DFT results

Q: What does DFT-HSE06 give for InGa2BN4 in Pm?
A: The calculated smallest direct gap is 2.208 eV.

Task: estimate the r²SCAN + spin-orbit coupling result for CoNiPt in I4mm, No. 107.
Answer: spin magnetisation 0.95 T

Task: estimate the DFT-r2SCAN result for AuAsO3 in C2/m, No. 12 (at T = 600 K).
Answer: lattice thermal conductivity (a) 7.4 W/(m K), lattice thermal conductivity (b) 6.4 W/(m K) and lattice thermal conductivity (c) 8.5 W/(m K)

Q: What does DFT-r2SCAN give for K2CaPbF6 in P2_1/c, No. 14?
A: The nearest neighbours (Ca–F) is 2.25 Å, the nearest neighbours (Pb–F) is 2.43 Å and the nearest neighbours (K–F) is 2.64 Å.